First-principles data

r²SCAN+rVV10 predicts that the Mössbauer hyperfine parameters of 121Sb in SSbY2 [R-3m] has a chemical isomer shift of antimony with respect to InSb of 1.63 mm/s, a Sb quadrupole coupling constant of -1.14 mm/s, a principal component of the electric field gradient at the antimony site of 2.60 ×10²¹ V/m² and an EFG asymmetry parameter η at the Sb site of 0.00. r²SCAN+rVV10 gives the Mössbauer hyperfine parameters of 121Sb in Ce5Sb3 [P63/mcm] a chemical isomer shift of antimony with respect to InSb of 1.33 mm/s. r²SCAN+rVV10 gives the Mössbauer hyperfine parameters of 121Sb in Bi2PSbSr6 [P21/c] a chemical isomer shift of antimony with respect to InSb of 1.31 mm/s, a Sb quadrupole coupling constant of -3.36 mm/s, a principal component of the electric field gradient at the antimony site of 7.66 ×10²¹ V/m² and an EFG asymmetry parameter η at the Sb site of 0.74.